At the DFT-r2SCAN level, VRuPt2 (space group No. 59) shows an energy above hull of 43 meV/atom, a cohesive energy of 6.00 eV/atom, a states at Fermi level of 0.58 per eV per atom, an unenhanced Sommerfeld coefficient of 5.44 mJ/(mol K²), a density of 15.78 g/cm³ and a formation energy with spin-orbit coupling of -0.414 eV/atom.